Computed values

| Crystal | Space group | Case | Theory | Remark | Result |
|---|---|---|---|---|---|
| Ir6Sn2B | Fm-3m | - | r²SCAN | - | E_above_hull 56 meV per atom; cohesive energy (E_coh) 6.30 eV/atom; electronic DOS g(E_F) 0.30 per eV per atom; unrenormalized Sommerfeld coefficient γ_0 6.30 mJ/(mol K²); density 17.67 g/cc; E_form (SOC) -0.097 eV/atom |
| amorphous Zr64Ti36 oxide | - | - | r2SCAN+rVV10 | a learned potential made the glass | vibrational entropy at 300 K 2.16 k_B per atom; E_ZPE 70.8 meV per atom |
| GdPtGe | No. 62 | - | r²SCAN | - | E_above_hull 14 meV per atom; cohesive energy (E_coh) 5.70 eV/atom; electronic DOS g(E_F) 0.44 per eV per atom; unrenormalized Sommerfeld coefficient γ_0 3.12 mJ/(mol K²); density 11.89 g/cc; E_form (SOC) -1.161 eV/atom |
| SrLaAgSn | F-43m | - | r²SCAN | - | E_above_hull 65 meV per atom; cohesive energy (E_coh) 3.56 eV/atom; electronic DOS g(E_F) 0.28 per eV per atom; unrenormalized Sommerfeld coefficient γ_0 2.60 mJ/(mol K²); density 6.20 g/cc; E_form (SOC) -0.593 eV/atom |
| ZrNi2Pt | I-4m2 | - | r²SCAN | - | E_above_hull 77 meV per atom; cohesive energy (E_coh) 5.80 eV/atom; electronic DOS g(E_F) 0.49 per eV per atom; unrenormalized Sommerfeld coefficient γ_0 4.64 mJ/(mol K²); density 11.82 g/cc; E_form (SOC) -0.627 eV/atom |
| amorphous Zn45In39W16 oxide | - | - | r2SCAN+rVV10 | a learned potential made the glass | vibrational entropy at 300 K 2.75 k_B per atom; E_ZPE 62.5 meV per atom |
| VW3Se7Te | No. 156 | - | PBEsol+DMFT | - | electronic specific-heat coefficient γ 22.00 mJ/(mol K²) |
| Ca4BiNTe | No. 63 | - | r2SCAN+rVV10 | - | heat capacity C_v at 50 K 55.3 J/(mol K); heat capacity C_v at 100 K 108.5 J/(mol K); heat capacity C_v at 200 K 148.4 J/(mol K); heat capacity C_v at 298 K 161.0 J/(mol K); heat capacity C_v at 600 K 170.8 J/(mol K); heat capacity C_v at 1000 K 173.6 J/(mol K) |
| DyY2In3Te6 | No. 12 | - | r2SCAN+rVV10 | 4f levels left out | E_above_hull 19 meV per atom; electronic DOS g(E_F) 0.015 per eV per atom; unrenormalized Sommerfeld coefficient γ_0 0.4 mJ/(mol K²); density 6.05 g/cc; E_form (SOC) -1.127 eV/atom |
| La3PtAg | P-1 | - | r²SCAN | - | E_above_hull 65 meV per atom; cohesive energy (E_coh) 4.66 eV/atom; electronic DOS g(E_F) 0.88 per eV per atom; unrenormalized Sommerfeld coefficient γ_0 10.35 mJ/(mol K²); density 8.15 g/cc; E_form (SOC) -0.588 eV/atom |
| Sc4PdZn2Ga | No. 166 | - | r²SCAN | - | E_above_hull 5 meV per atom; cohesive energy (E_coh) 3.86 eV/atom; electronic DOS g(E_F) 0.57 per eV per atom; unrenormalized Sommerfeld coefficient γ_0 10.72 mJ/(mol K²); density 5.51 g/cc |
| V3Al | P4/mmm | - | PBEsol+DMFT | - | electronic specific-heat coefficient γ 8.388 mJ/(mol K²) |
| Ba3SrPt3 | No. 148 | - | r²SCAN | - | E_above_hull 43 meV per atom; cohesive energy (E_coh) 4.35 eV/atom; electronic DOS g(E_F) 0.45 per eV per atom; unrenormalized Sommerfeld coefficient γ_0 7.35 mJ/(mol K²); density 7.56 g/cc; E_form (SOC) -0.718 eV/atom |
| Nb6AlSb | Pm-3 | 1 + 1 superlattice | PBEsol+DMFT | - | electronic specific-heat coefficient γ 37.568 mJ/(mol K²) |
| SnCSi6 | P-42m | - | PBEsol | - | lowest optical phonon frequency at Γ (imaginary shown as negative) 62.10 cm-1; linear CTE α_avg (300 K) 2.368 ppm/K; macroscopic Grüneisen parameter at 300 K 0.385; isobaric heat capacity at 300 K 160.24 J/(mol K); third-law entropy at 298.15 K 171.28 J/(mol K) |
| TiPtAuCu | No. 119 | (100) slab, film 5.8 angstroms in thickness | PBEsol+DMFT | - | electronic specific-heat coefficient γ 9.688 mJ/(mol K²) |
| CaMnF6 | No. 148 | - | r2SCAN+U | - | phonon entropy S_ph(50 K) 20.8 J/(mol K); phonon entropy S_ph(100 K) 58.4 J/(mol K); phonon entropy S_ph(200 K) 131.2 J/(mol K); phonon entropy S_ph(298 K) 190.4 J/(mol K); phonon entropy S_ph(600 K) 313.6 J/(mol K); phonon entropy S_ph(1000 K) 412.0 J/(mol K) |
| LaPdIn2 | No. 63 | - | r²SCAN | - | heat capacity C_v at 50 K 52.4 J/(mol K); heat capacity C_v at 100 K 82.8 J/(mol K); heat capacity C_v at 200 K 95.2 J/(mol K); heat capacity C_v at 298 K 97.6 J/(mol K); heat capacity C_v at 600 K 99.2 J/(mol K); heat capacity C_v at 1000 K 99.6 J/(mol K) |
| La2Pd3Al | P63/mmc | - | r²SCAN | - | E_above_hull 54 meV per atom; cohesive energy (E_coh) 4.79 eV/atom; electronic DOS g(E_F) 0.88 per eV per atom; unrenormalized Sommerfeld coefficient γ_0 12.48 mJ/(mol K²); density 8.55 g/cc |
| ScIr2Al | No. 123 | - | r²SCAN | - | E_above_hull 28 meV per atom; cohesive energy (E_coh) 6.53 eV/atom; electronic DOS g(E_F) 0.20 per eV per atom; unrenormalized Sommerfeld coefficient γ_0 1.88 mJ/(mol K²); density 12.67 g/cc; E_form (SOC) -1.043 eV/atom |
| Sr2Ag3AlSn4 | No. 115 | - | r²SCAN | - | E_above_hull 4 meV per atom; cohesive energy (E_coh) 3.27 eV/atom; electronic DOS g(E_F) 0.29 per eV per atom; unrenormalized Sommerfeld coefficient γ_0 6.7 mJ/(mol K²); density 6.58 g/cc; E_form (SOC) -0.384 eV/atom |
| CaY2In9 | P4/mmm | - | r²SCAN | - | E_above_hull 12 meV per atom; cohesive energy (E_coh) 3.15 eV/atom; electronic DOS g(E_F) 0.47 per eV per atom; unrenormalized Sommerfeld coefficient γ_0 13.3 mJ/(mol K²); density 6.97 g/cc |
| Ba2Nb2O7 | No. 12 | - | r²SCAN | - | heat capacity C_v at 50 K 66 J/(mol K); heat capacity C_v at 100 K 125 J/(mol K); heat capacity C_v at 200 K 187 J/(mol K); heat capacity C_v at 298 K 218 J/(mol K); heat capacity C_v at 600 K 255 J/(mol K); heat capacity C_v at 1000 K 267 J/(mol K) |
| Nb5SiAs2 | No. 140 | - | r²SCAN | - | E_above_hull 7 meV per atom; cohesive energy (E_coh) 6.01 eV/atom; electronic DOS g(E_F) 0.46 per eV per atom; unrenormalized Sommerfeld coefficient γ_0 8.64 mJ/(mol K²); density 8.20 g/cc |
| Ba2ZrTaO6 | No. 225 | - | PET-OMAD-S (machine-learned potential) | - | lowest optical phonon frequency at Γ (imaginary shown as negative) 101.0 cm-1; linear CTE α_avg (300 K) 9.071 ppm/K; macroscopic Grüneisen parameter at 300 K 1.919; isobaric heat capacity at 300 K 210.5 J/(mol K); third-law entropy at 298.15 K 241.4 J/(mol K) |
| Tb6FeBi2 | No. 189 | - | PBEsol+DMFT | - | electronic specific-heat coefficient γ 26.415 mJ/(mol K²) |
| TiPdCu | No. 107 | - | r²SCAN | - | E_above_hull 13 meV per atom; cohesive energy (E_coh) 4.67 eV/atom; electronic DOS g(E_F) 0.52 per eV per atom; unrenormalized Sommerfeld coefficient γ_0 3.69 mJ/(mol K²); density 8.49 g/cc |
| ZnZrTe2 | No. 38 | - | r²SCAN | - | E_above_hull 102 meV per atom; cohesive energy (E_coh) 3.65 eV/atom; electronic DOS g(E_F) 0.13 per eV per atom; unrenormalized Sommerfeld coefficient γ_0 1.24 mJ/(mol K²); density 7.13 g/cc; E_form (SOC) -0.718 eV/atom |
| VTiS3Se | No. 156 | - | PBEsol+DMFT | - | electronic specific-heat coefficient γ 18.924 mJ/(mol K²) |
| NiGeSe | No. 29 | - | r²SCAN | - | E_above_hull 22 meV per atom; cohesive energy (E_coh) 3.99 eV/atom; electronic DOS g(E_F) 0.05 per eV per atom; unrenormalized Sommerfeld coefficient γ_0 0.36 mJ/(mol K²); density 7.16 g/cc |
| Mg3In2S6 | No. 146 | - | r2SCAN+rVV10 | - | heat capacity C_v at 50 K 66 J/(mol K); heat capacity C_v at 100 K 134 J/(mol K); heat capacity C_v at 200 K 214 J/(mol K); heat capacity C_v at 298 K 244 J/(mol K); heat capacity C_v at 600 K 266 J/(mol K); heat capacity C_v at 1000 K 272 J/(mol K) |
| La2Rh4InGa3 | No. 115 | - | r²SCAN | - | E_above_hull 33 meV per atom; cohesive energy (E_coh) 4.89 eV/atom; electronic DOS g(E_F) 0.42 per eV per atom; unrenormalized Sommerfeld coefficient γ_0 10.0 mJ/(mol K²); density 8.61 g/cc |